{"compound": "tetragonal NaZnP", "space_group": "P4/nmm", "method": "r²SCAN", "gravimetric heat capacity at constant volume (298 K) [kJ/(kg K)]": 0.586}
{"compound": "MgAs2O6", "space_group": "P-31m", "method": "r²SCAN", "gravimetric heat capacity at constant volume (298 K) [kJ/(kg K)]": 0.556}